First-principles data

r2SCAN+rVV10 with HSE06 band edges gives interstitial Fe in 2H-WS2 in P63/mmc a number of singly occupied orbitals in the +1 charge state of 3, a number of singly occupied orbitals in the 0 charge state of 2, a number of singly occupied orbitals in the -1 charge state of 1 and a number of singly occupied orbitals in the -2 charge state of 0.00. r2SCAN gives HfRh6Ge3P in P-6m2 an unscreened Drude plasma frequency ħω_p of 3.08 eV, a lowest bare plasma energy over all polarisations of 3.00 eV, a lowest plasmon energy of 21.17 eV, a solar absorptance of an opaque sample of 48 %, a visible light transmittance of a 10 nm film of 19 % and an energy width ΔE of the hyperbolic window of 0.00 eV.